First-principles data

Crystal; Symmetry; Case; expt.; Method; Remark; Result
NbMo5; Cmmm; -; -; PET-OMAD-S (machine-learned potential); -; lowest optical phonon at the zone centre (negative if imaginary) 167.2 cm⁻¹
RhPdAgSn; F-43m; -; -; DFT-r2SCAN; -; "electrons per atom (filled shells, Rh 4d) 8.6; band centre from the Fermi level (filled shells, Rh 4d) -2.20 eV; electrons per atom (filled shells, Pd 4d) 9.4; band centre from the Fermi level (filled shells, Pd 4d) -3.27 eV; electrons per atom (filled shells, Ag 4d) 9.8; band centre from the Fermi level (filled shells, Ag 4d) -4.91 eV"
YVNi2Sn2; R3m; -; -; DFT-PBEsol; -; mean electron effective mass 0.70 m_e
AuAsSe; Pca21; holes; -; HSE06+SOC; -; "Seebeck coefficient at 600 K (doping 1e+18 per cm³) 622 μV/K; Seebeck coefficient at 600 K (doping 1e+19 per cm³) 436 μV/K; Seebeck coefficient at 600 K (doping 1e+20 per cm³) 242 μV/K; Seebeck coefficient at 600 K (doping 1e+21 per cm³) 71 μV/K"
ZnGaON; P3m1; -; -; DFT-r2SCAN; -; "shear modulus 77 GPa; Young's modulus 202 GPa"
GaAs; -; N migration by the interstitial mechanism, zinc-blende, charge -1; -; CCSD(T) embedded in RPA+; "The program warned of gap_may_close; The region's orbitals weren't clearly set apart from the rest in both structures, so the two regions may not be alike"; migration barrier (in all three dimensions) 1.65 eV
Ba4N2FCl; R-3m; -; -; DFT-r2SCAN; doubtful; static dielectric constant 72
titanium triselenide; P2_1/m; -; -; DFT-r2SCAN; -; "electron-phonon coupling λ with 0.1 holes per atom in r2SCAN 0.91; logarithmic mean energy of the phonons that couple with 0.1 holes per atom in r2SCAN 12.7 meV; superconducting temperature by anisotropic theory with 0.1 holes per atom in r2SCAN 9.2 K; superconducting temperature with 0.1 holes per atom in r2SCAN 8.7 K"
Sr2IrCu; R3m; -; -; r2SCAN+rVV10; -; "elastic constant (C11) 89.1 GPa; elastic constant (C12) 35.2 GPa; elastic constant (C13) 10.6 GPa; elastic constant (C33) 36.4 GPa; elastic constant (C44) 4.7 GPa; elastic constant (C14) 2.0 GPa"
SnGeSi; P-3m1; ε_biax = +4.5% in the (0001) plane; -; WC+SOC; -; density of states within about 0.2 eV of the Fermi level 0.077 states/eV per atom
Cs2PdSeS; Imm2; -; -; r2SCAN+rVV10; -; "energy above hull 5 meV/atom; cohesive energy 3.44 eV/atom; density 5.33 g/cm³"
Al2B5; C2/m; -; -; DFT-r2SCAN; -; bulk modulus 178 GPa
hafnium oxide; Pmn2_1; -; "HfO2 (phase not stated): cohesive energy 7.815 eV per atom (heats of formation); HfO2 (tetragonal, P42/nmc): density 10.01 g/cm³ (theoretical density)"; DFT-r2SCAN; -; "density 10.45 g/cm³; energy above competing phases 41 meV/atom; cohesive energy 7.78 eV/atom"
CaZnSb2; Pnma; -; -; r2SCAN+rVV10; -; states at the Fermi level 0.070 per eV per atom
double perovskite Sr2LaBiO6; -; -; -; DFT-r2SCAN; -; distance to the next valence band 0.00 eV
FeNi2S4; I4_1/amd; V_S^{0} defect, cell size N_atoms = 28; -; DFT-PBEsol; -; "density of states within about 0.4 eV of the Fermi level 0.598 states/eV per atom; spin polarisation near the Fermi level -14.44 %; net spin moment of the cell 3.081 μB; largest spin moment on one atom 2.258 μB"
YPt2ZnAl; I-4m2; -; -; DFT-r2SCAN; -; "field gradient Vzz (Y) 8.93 ×10²¹ V/m²; field gradient's asymmetry (Y) 0.00; field gradient Vzz (Zn) -0.99 ×10²¹ V/m²; field gradient's asymmetry (Zn) 0.00; quadrupole coupling size (Zn) 2.93 MHz; highest NQR line (Zn) 0.880 MHz"
La2Al3Ge; Pmm2; -; -; DFT-r2SCAN; -; "field gradient Vzz (Ge) -3.48 ×10²¹ V/m²; field gradient's asymmetry (Ge) 0.52; quadrupole coupling size (Ge) 16.5 MHz; highest NQR line (Ge) 2.69 MHz"
VIrCuGa; -; (110) film, about 10 Å thick, with Ag for the outermost Cu; -; DFT-PBEsol; -; work function 4.9 eV
Sr3GeAs4; Pnma; -; -; r2SCAN+rVV10; -; "field gradient Vzz (Ge) -4.52 ×10²¹ V/m²; field gradient's asymmetry (Ge) 0.74; quadrupole coupling size (Ge) 21.4 MHz; highest NQR line (Ge) 3.41 MHz"
trivanadium heptoxide; Pmmn; -; -; r2SCAN+U+rVV10; -; "bulk over shear modulus 1.63; longitudinal sound speed 6.06 km/s; transverse sound speed 3.52 km/s; mean sound speed 3.90 km/s; Debye temperature 507 K; minimum lattice thermal conductivity 1.4 W/(m K)"
AgCu8; R-3; -; -; PET-OMat-S (machine-learned potential); -; elastic Debye temperature 299.4 K
Rb2InHCl6; Cm; -; -; r2SCAN+rVV10; -; "band centre from the valence band top (filled shells, H 1s) -5.54 eV; electrons per atom (filled shells, Cl 3p) 5.5; band centre from the valence band top (filled shells, Cl 3p) -1.14 eV"
C12H12CdCl2N2; C2/c; -; -; r2SCAN+rVV10 shifted to the HSE06 gap; -; "onset of direct absorption at 1 per μm 3.77 eV; calculated onset above band gap 0.09 eV; onset of direct absorption at 10 per μm 3.97 eV; direct absorption at 589 nm 0.00 per μm; efficiency of an ideal solar cell 0.5 μm thick by direct absorption 0.4 %"